Simulation summary

* AlGaNP [P3m1, No. 156], -1.5% axial strain in the [11-20] direction: r2SCAN strain energy E_s 1.773 meV per atom, σ (uniaxial, tension positive) -2.662 GPa
* full-Heusler AlFe2Nb [Fm-3m, No. 225], (110) plane strained biaxially by -1%: vdW-DF strain energy E_s 3.836 meV per atom, mean in-plane stress (negative in compression) -4.124 GPa
* L12 CoNi3, (001) plane strained biaxially by +0.8%: MEAM (force field) strain energy E_s 1.069 meV per atom, mean in-plane stress (negative in compression) 1.926 GPa
* InGa2Al3As6 [P3m1], +1.5% biaxial strain in the (0001) plane: PBEsol strain energy E_s 4.904 meV per atom, mean in-plane stress (negative in compression) 2.166 GPa